r2SCAN meta-GGA gives Li3SbS4 in I-42m a cell volume V of 348.7 Å³, a number of formula units Z of 2 and a volume per atom of 21.80 Å³.
HSE06 hybrid DFT gives Mn4Pd3Ni in P4/mmm a volume of the conventional unit cell (8 atoms) of 119.3 Å³.